DFT (r2SCAN) predicts that Na4Al3Si3O12I [P-43n] (remark: signs depend on the cell's orientation) has a purely electronic Pockels coefficient r41 of -0.28 pm/V.

r²SCAN and r²SCAN+rVV10 gives GaAlSe3 [No. 9] (remark: signs depend on the cell's orientation) a purely electronic Pockels coefficient r33 of 5.34 pm/V, a purely electronic Pockels coefficient r11 of -3.21 pm/V, a purely electronic Pockels coefficient r23 of -1.76 pm/V, a purely electronic Pockels coefficient r21 of 2.42 pm/V, a purely electronic Pockels coefficient r62 of 2.38 pm/V and a purely electronic Pockels coefficient r42 of -1.66 pm/V.

r²SCAN and r²SCAN+rVV10 predicts that BaSrAuAs [No. 216] (remark: signs depend on the cell's orientation) has a purely electronic Pockels coefficient r41 of 0.61 pm/V.

r²SCAN and r²SCAN+rVV10 predicts that AgAlTeSe [No. 9] (remark: signs depend on the cell's orientation) has a purely electronic Pockels coefficient r42 of -2.21 pm/V, a purely electronic Pockels coefficient r51 of 2.09 pm/V, a purely electronic Pockels coefficient r23 of -2.13 pm/V, a purely electronic Pockels coefficient r13 of 2.02 pm/V, a purely electronic Pockels coefficient r53 of 0.93 pm/V and a purely electronic Pockels coefficient r11 of 0.67 pm/V.